tetragonal Ca2MgPd3Sb4 [P-4m2, tetragonal] was studied in DFT-r2SCAN, where its absorption cross section per unit volume of a small sphere in water from 400 to 700 nm equals 17 μm²/μm³ and its absorption cross section per unit volume of a small sphere in water from 700 to 1350 nm equals 9.1 μm²/μm³.